{"compound": "Pb2MgTeO6", "space_group": "Fm-3m", "method": "DFT (PBE)", "unit-cell volume [Å³]": 527.6, "number of formula units Z": 4}
{"compound": "Mg3Pd4Cu", "space_group": "R-3m, No. 166", "method": "DFT (r2SCAN)", "conventional cell volume (hexagonal axes) [Å³]": 357.4, "number of atoms in the cell": 24}
{"compound": "Na2Sn3", "space_group": "P4132, No. 213", "method": "DFT (r2SCAN)", "conventional cell volume [Å³]": 586.4, "number of formula units Z": 4}
{"compound": "WTa3Se8", "space_group": "P-6m2", "method": "DFT (LDA)", "volume of the unit cell [Å³]": 246.2, "number of formula units Z": 1}